{"compound": "Rb2SeO4", "space_group": "Pnma", "method": "DFT-r2SCAN", "energy above hull [meV/atom]": 0.0, "cohesive energy [eV/atom]": 3.75, "density [g/cm³]": 3.93, "experimental value": "density 3.9 g/cm³ (orthorhombic, 273 K)"}
{"compound": "C13H14FNO7S", "space_group": "P2_1", "method": "DFT-HSE06", "computed band gap [eV]": 4.36}
{"compound": "C2H8N10O4", "space_group": "P21/c", "method": "r2SCAN+rVV10 shifted to the HSE06 gap", "refractive index at 589 nm (along b)": 1.67, "refractive index at 589 nm (at 21° from a)": 1.84, "refractive index at 589 nm (at 15° from c)": 1.95}
{"compound": "SrZn(CO3)2", "space_group": "R-3", "method": "DFT-r2SCAN", "energy above hull [meV/atom]": 23, "cohesive energy [eV/atom]": 5.55, "density [g/cm³]": 3.92}